compound & symmetry & method & result \\
\hline
rhombohedral Ca3MnSc3Se8 & R-3m & r2SCAN & volume of the unit cell (hexagonal axes) 1077 Å³; number of atoms in the cell 45 \\
rhombohedral WCo3Si4 & R3 & r2SCAN & volume of the unit cell (hexagonal axes, 24 atoms) 283.8 Å³ \\